Calculated properties

[r2SCAN] Hf2Ti6C3N4 (P4_332, No. 212): unit cell volume = 668.4 Å³, number of formula units Z = 4
[MACE-MPA-0 (machine-learned potential)] MgPb2S3 (Immm): unit cell volume = 288.9 Å³, number of atoms in the cell = 12
[PET-OMAD-S (machine-learned potential)] GaAlS3 (R3c, No. 161): cell volume (hexagonal axes) = 525.7 Å³, number of atoms in the cell = 30
[PBEsol] Ba2ZnP2 (Cmc2_1, No. 36): conventional cell volume (20 atoms) = 571.9 Å³, volume per atom = 28.59 Å³
[PET-OMat-S (machine-learned potential)] NbTiSi4 (F222, No. 22): cell volume V = 347.9 Å³, number of atoms in the cell = 24
[HSE06] SrCuZnGe2 (I-4m2): cell volume V (10 atoms) = 195.0 Å³
[r2SCAN] TaFeAl2 (C2/m, No. 12): unit cell volume = 2293 Å³, number of formula units Z = 40, volume per atom = 14.33 Å³
[GFN1-xTB (tight binding)] TaSi5Ge6 (C2, No. 5): unit cell volume (Z = 2) = 551.8 Å³, volume per atom = 22.99 Å³
[r²SCAN+U] TiV2O7 (P2_1/c, No. 14): unit cell volume (40 atoms) = 705.6 Å³
[r2SCAN] Ta3C2N (P6_3/mmc, No. 194): cell volume = 133.0 Å³, number of atoms in the cell = 12
[HSE06] Zn2SiO4-II: cell volume V (Z = 4) = 320.8 Å³
[r2SCAN] Pb2ZrTiO6 (P4/mmm, No. 123): cell volume (10 atoms) = 133.7 Å³
[r2SCAN] Zr4Tl2S (C2/m, No. 12): unit cell volume (Z = 2) = 307.0 Å³, volume per atom = 21.93 Å³
[HSE06] Ca2ZnGe2O7 (P-42_1m, No. 113): cell volume V (24 atoms) = 330.5 Å³
[r2SCAN] Tl4CdI6 (P4/mnc, No. 128): unit cell volume (Z = 2) = 848.5 Å³
[PBEsol+D3(BJ)-ATM] ZnTe (F-43m, No. 216): unit cell volume (8 atoms) = 216.0 Å³
[PBEsol] Nb2Cu (P21/m): conventional cell volume (6 atoms) = 92.87 Å³
[vdW-DF-C09] HfZrSnSe6 (P312): unit cell volume = 222.5 Å³, number of formula units Z = 1, volume per atom = 24.72 Å³
[PBEsol] Zn2SSe (Cm): volume of the unit cell = 331.6 Å³, number of atoms in the cell = 16
[PBEsol] Cu3SbS4 (P-43m, No. 215) (remark: doubtful): unit cell volume (Z = 1) = 154.0 Å³, volume per atom = 19.24 Å³
[r2SCAN] Lu2Ir3Al (P6_3/mmc, No. 194): unit cell volume = 205.3 Å³, number of atoms in the cell = 12
[r2SCAN] La4Ti2Zn2Bi3AsO4 (Fmm2, No. 42): volume of the conventional unit cell (64 atoms) = 1385 Å³, volume per atom = 21.64 Å³
[r²SCAN+U+rVV10] FeGeF7 (P2_1/c, No. 14): unit cell volume = 420.1 Å³, number of atoms in the cell = 36
[r2SCAN] VMoO5 (P4/n, No. 85): unit cell volume (Z = 2) = 188.3 Å³, volume per atom = 13.45 Å³
[r2SCAN] MgNi2Al (Fm-3m, No. 225): cell volume = 200.6 Å³, number of formula units Z = 4
[TM] CsCP (R3m): unit-cell volume (hexagonal axes, 9 atoms) = 355.7 Å³, volume per atom = 39.53 Å³
[rSCAN] PbO2 (Fm-3m, No. 225): cell volume (Z = 4) = 150.5 Å³, volume per atom = 12.54 Å³
[r2SCAN] Sr3ScMoO6 (R-3c, No. 167): volume of the conventional unit cell (hexagonal axes, 66 atoms) = 931.3 Å³
[LAK] Ga2BP3 (I-4m2, No. 119): unit-cell volume (12 atoms) = 212.5 Å³
[PBE] KLiTa2O6 (R3, No. 146): unit-cell volume (hexagonal axes) = 381.3 Å³, number of formula units Z = 3
[r²SCAN+rVV10] Pt2TeSe (R3m, No. 160): conventional cell volume (hexagonal axes) = 254.8 Å³, number of formula units Z = 3, volume per atom = 21.23 Å³
[HSE06] Pb4CdS3Te2 (C2/m): cell volume (Z = 2) = 562.2 Å³